First-principles data

| Compound | Symmetry | Functional | Remark | Result |
|---|---|---|---|---|
| Mg3NiO4 | Pm-3m | MACE-MPA-0 (machine-learned potential) | not the ground state | volume of the conventional unit cell (8 atoms) 77.03 Å³; volume per atom 9.629 Å³ |
| MgGePBi | R3m, rhombohedral | revPBE | - | volume of the conventional unit cell (hexagonal axes) 331.6 Å³; number of atoms in the cell 12 |